Calculated properties

compound & symmetry & theory & refractive index in HSE06 & birefringence in HSE06 \\
\hline
ordered LiMg0.5Hg0.375Zn0.125P & P-4 & HSE06, on the structure from r2SCAN, of the electrons alone, at long wavelengths & 2.904 & 0.006 \\